{"compound": "AlRuMnSc", "space_group": "F-43m, cubic", "method": "DFT-r2SCAN", "gap slope with pressure [meV/GPa]": 0.6, "calculated gap slope with log volume [eV]": -0.07, "calculated least direct gap slope with log volume [eV]": -0.36, "log moment slope with log volume": 0.76, "hydrostatic bulk modulus [GPa]": 134}
{"compound": "Pd₃V", "space_group": "Pm-3m, cubic", "system": "Al_Pd defect, on 1 of 24 sublattice sites", "method": "DFT-r2SCAN", "substitution energy [eV]": -1.38}
{"compound": "B33 NiHf", "method": "PBEsol + spin-orbit coupling", "superconducting gap [meV]": 0.017, "London penetration depth [nm]": 62, "coherence length [nm]": 3400, "Sommerfeld coefficient with phonon enhancement [mJ/(K² mol of formula units)]": 3.8, "states of both spins at Fermi level [per eV per atom]": 0.58, "plasma energy [eV]": 3.8}
{"compound": "Co₃FeSc₄", "space_group": "I4/mmm, tetragonal", "method": "DFT-r2SCAN", "calculated band gap [eV]": 0.00}
{"compound": "Ta₂AgO₆", "space_group": "P4/mmm, tetragonal", "method": "DFT-r2SCAN", "states at the Fermi level [per eV per atom]": 0.51}
{"compound": "SnNiZnO₄", "space_group": "Imma, orthorhombic", "system": "T/K = 600", "method": "r2SCAN+U", "median free path (heat carriers) [nm]": 90, "median speed (heat carriers) [km/s]": 3.4, "median lifetime (heat carriers) [ps]": 20}
{"compound": "Cs3Y2ThS6", "space_group": "C2/m", "method": "r2SCAN+rVV10", "resistivity times mean free path along worst axis [×10⁻¹⁶ Ω m²]": 52.8}
{"compound": "TiWNbC3", "space_group": "P3m1", "method": "MACE-MPA-0 (machine-learned potential)", "energy of formation [eV/atom]": -0.48}
{"compound": "SmSI", "space_group": "R-3m, rhombohedral", "system": "T/K = 300", "method": "r2SCAN+rVV10", "lattice thermal conductivity (a) [W/(m K)]": 2.9, "lattice thermal conductivity (b) [W/(m K)]": 2.9, "lattice thermal conductivity (c) [W/(m K)]": 0.74}
{"compound": "SnCuTi", "space_group": "P6₃mc, hexagonal", "method": "DFT-r2SCAN", "states at Fermi level with spin-orbit coupling [per eV per atom]": 0.39}
{"compound": "Bi₂PdBa₃", "space_group": "Pnma, orthorhombic", "method": "DFT-HSE06", "calculated least direct gap [eV]": 0.64, "calculated band gap with spin-orbit coupling [eV]": 0.42, "calculated least direct gap with spin-orbit coupling [eV]": 0.42}
{"compound": "InCu₄Y", "space_group": "F-43m, cubic", "system": "conduction electrons", "method": "r2SCAN + spin-orbit coupling", "remark": "The undoped crystal's own electrons and holes change the coefficient by 10 μV/K or more up to 10²⁰ per cm³ at 300 K, up to 10²⁰ at 600 K and up to 10²⁰ at 900 K, and the second set's often at heavier doping and lower temperature too. Those values, of which some even have their sign reversed, hang on the overlap, and on giving electrons and holes the same relaxation time. r2SCAN can close a real gap. HSE06 gives these bands no gap", "Seebeck coefficient at 300 K (doping 1e+18 per cm³) [μV/K]": 12, "Seebeck coefficient at 300 K (doping 1e+19 per cm³) [μV/K]": 8, "Seebeck coefficient at 300 K (doping 1e+20 per cm³) [μV/K]": -32, "Seebeck coefficient at 300 K (doping 1e+21 per cm³) [μV/K]": -32}
{"compound": "Pt₂NbTi₅", "space_group": "P-4m2, tetragonal", "system": "(100) face, outermost layer TiNbPt, subsurface Ti and, on the other side, outermost layer Ti, subsurface Ti₂Pt", "method": "DFT-r2SCAN", "mean surface energy [J/m²]": 2.31, "mean tensile surface stress averaged over directions [N/m]": 2.2}
{"compound": "B1 magnesium monoxide", "system": "nearest-neighbor Li_Mg–Hᵢ pair", "method": "PBE0", "binding energy (positive if they attract) (Li_Mg(-1) + H_i(+1) → Li_Mg–H_i(0)) [eV]": 1.24, "binding energy (positive if they attract) (Li_Mg(-1) + H_i(-1) → Li_Mg–H_i(-2)) [eV]": -0.31}
{"compound": "LiCrB₂O₆H", "space_group": "P-1, triclinic", "method": "r2SCAN+U", "remark": "the magnetic order is undecided", "net moment [μB/atom]": 0.18}
{"compound": "ZnPdRhGe", "space_group": "P4mm, tetragonal", "method": "DFT (LDA)", "energy of formation [eV/atom]": -0.44}